Pd5ZnSe [P4/mmm], holes | r2SCAN + spin-orbit coupling (remark: The undoped crystal's own electrons and holes change the coefficient by 10 μV/K or more up to 10²¹ per cm³ at 300 K, up to 10²¹ at 600 K and up to 10²¹ at 900 K, and the second set's often at heavier doping and lower temperature too. Those values hang on the overlap, and on giving electrons and holes the same relaxation time. r2SCAN can close a real gap. HSE06 gives these bands no gap) | Seebeck coefficient at 600 K (doping 1e+18 per cm³) 27 μV/K | Seebeck coefficient at 600 K (doping 1e+19 per cm³) 27 μV/K | Seebeck coefficient at 600 K (doping 1e+20 per cm³) 27 μV/K | Seebeck coefficient at 600 K (doping 1e+21 per cm³) 25 μV/K
LaIr2Ge2 [P4/nmm] | DFT (r2SCAN) | volume 18.7 Å³ per atom
La2BiAs [P4/mmm], at 0.5 GPa | hybrid DFT (HSE06) | calculated band gap 0.00 eV
BaCaSnO4 [Cmcm], on the lattice of BaSrSnO4 | DFT (PBEsol) | lowest optical phonon at the zone centre (negative if imaginary) -162.4 cm⁻¹
K4HgSb2 [R-3m] | r2SCAN+rVV10 | calculated least direct gap 1.25 eV | calculated band gap with spin-orbit coupling 1.09 eV
BaLa2Ga2As4 [Pc] | DFT (r2SCAN) | calculated least direct gap 0.46 eV
Na5MoNO4 [Cmcm], S substituting for N, 1 in 4 | DFT (PBEsol) | substitution energy -0.02 eV
CuSbO3F [P-1], at 300 K | DFT (r2SCAN) | cubic forces at classical thermal displacements percent of harmonic 15 | four phonon percent of heat carrying phonons scattering 9 | tunnelling percent of conductivity 4
TaBeB [P-6m2] | DFT (r2SCAN) | root-mean-square Fermi velocity 4.64 10⁵ m/s | plasma frequency along a 1.70 eV | plasma frequency along b 1.70 eV | plasma frequency along c 1.73 eV
Sr3Mn2TiO9 [P-3m1] | r2SCAN+U | mean electron effective mass 0.61 electron masses
U2Ru3Be [R-3m] | DFT (r2SCAN) | states at Fermi level with spin-orbit coupling 0.98 per eV per atom
SrGeSe2 [Cm] | LAK | volume 30.1 Å³ per atom
YScPt2 [Fm-3m] | PET-OMat-S (machine-learned potential) | longitudinal speed of sound in a polycrystal 3.593 km/s | transverse speed of sound in a polycrystal 1.236 km/s | elastic Debye temperature 154.8 K
SnTe(111)/GeSb2Te4(0001) | r2SCAN+rVV10 | work of separation 0.453 J/m² | shortest distance across 3.27 Å
a-La2O3-SiO2 (molar ratio 56.2:43.8) | DFT (r2SCAN) (remark: a learned potential made the glass) | static dielectric constant 19.419
Ca8AuIn2 [C2/m] | DFT (r2SCAN) | energy above hull 30 meV/atom | cohesive energy 2.70 eV/atom | density 3.49 g/cm³ | formation energy with spin-orbit coupling -0.441 eV/atom
Ni3Ir [C2/m] | DFT (r2SCAN) | volume 11.7 Å³ per atom
Ba2ScGeO6 [Fm-3m] | DFT (r2SCAN) | reflectance (450 nm) 9 % | reflectance (550 nm) 6 % | reflectance (633 nm) 5 % | reflectance (650 nm) 5 %
BaTiN2 [P4/nmm], at 600 K | DFT (r2SCAN) | lattice thermal conductivity (a) 5.3 W/(m K) | lattice thermal conductivity (b) 5.3 W/(m K) | lattice thermal conductivity (c) 3.5 W/(m K)
Zn2Si2SbAs3 [C2] | DFT (r2SCAN) | highest polar longitudinal frequency 392 cm-1
Ba2Mg4Sn3Sb [P-4m2] | DFT (r2SCAN) | field gradient Vzz (Ba) 3.53 ×10²¹ V/m² | field gradient's asymmetry (Ba) 0.52 | quadrupole coupling size (Ba) 20.1 MHz | highest NQR line (Ba) 10.5 MHz | field gradient Vzz (Sb) -22.7 ×10²¹ V/m² | field gradient's asymmetry (Sb) 0.00
Rb3PrNd2S6 [C2/m] | hybrid DFT (HSE06) (remark: 4f levels left out) | calculated band gap 3.12 eV
Li4CdGe2S7 [Cc] | r2SCAN + spin-orbit coupling | valence spin splitting 0.00 meV | conduction spin splitting 0.00 meV
GeSi2S6 [C2/c] | DFT (r2SCAN) | mean longitudinal polar phonon 44 meV
MgZnHfO4 [Imma] | DFT (r2SCAN) | formation energy -2.89 eV per atom
AgMnO2 [C2/m] | r2SCAN+U | mean on site force constant (Ag) 136 N/m | mean on site force constant (Mn) 307 N/m | mean on site force constant (O) 202 N/m
Mg(XeF2)2(AsF6)2 [Pbam] | r2SCAN+rVV10 and r2SCAN | electron Frohlich coupling 11.5 | hole Frohlich coupling 15.9 | mean longitudinal polar phonon 40 meV
(11-20)-oriented V4InAlC2 surface [P-6m2], 7.3 Å film | DFT (r2SCAN) | surface energy 2.61 J/m²
Ge5Se7 [C2/m], +2% uniaxial strain along [100] | DFT (r2SCAN) | lattice constant a 13.13 Å | lattice constant b 3.706 Å | lattice constant c 12.36 Å | density 5.162 g/cm³ | mean distance to the nearest neighbour 2.558 Å | shortest distance from Ge to its first shell of neighbours 2.522 Å
CsFe2PdBr8 [P1] | r2SCAN+U+rVV10 shifted to the HSE06 gap | calculated onset above band gap 0.03 eV | onset of direct absorption at 10 per μm 1.79 eV | direct absorption at 589 nm 13 per μm | efficiency of an ideal solar cell 0.5 μm thick by direct absorption 30.2 %
silver aluminium telluride [Amm2] | MACE-MPA-0 (machine-learned potential) | transverse speed of sound in a polycrystal 1.319 km/s | elastic Debye temperature 139.4 K
AgNiScF6 [P-31c] | r2SCAN+U | mean Bader basin volume (Ag) 20.3 Å³ | mean Bader basin volume (Ni) 8.9 Å³ | mean Bader basin volume (Sc) 8.2 Å³ | mean Bader basin volume (F) 14.9 Å³